Calculated properties

Sn4In4Cu3Ni8 (space group Amm2, no. 38), slab: large by r2SCAN → adsorption energy of H by r2SCAN -0.65 eV, adsorption energy of H less that of CH3 by r2SCAN -1.38 eV
IrBa3N3(0001) (space group P63/m, no. 176) by r2SCAN → adsorption energy of H by r2SCAN -0.592 eV, adsorption energy of CO by r2SCAN -2.40 eV, adsorption energy of H less that of CO by r2SCAN 1.81 eV
Zn3Ni4Mn(112) (space group P4/mmm, no. 123), slab: large by r2SCAN → adsorption energy of H by r2SCAN -0.83 eV, adsorption energy of S by r2SCAN -2.08 eV, adsorption energy of H less that of S by r2SCAN 1.25 eV
Hf2ZnGa3 (space group Cmmm), (311) surface, slab: large by r2SCAN → adsorption energy of H by r2SCAN -0.63 eV